DFT results

Calculations on Pd4B (space group C2/c) with r2SCAN meta-GGA yield a spectral width of the indefinite-permittivity range of 0.00 eV and an average interband dielectric loss factor ε″ over the 800–2500 nm band of 32.
With r2SCAN meta-GGA, we obtain for Y3MgCuAu2In2 (space group No. 38) a spectral width of the indefinite-permittivity range of 0.00 eV and an average interband dielectric loss factor ε″ over the 800–2500 nm band of 32.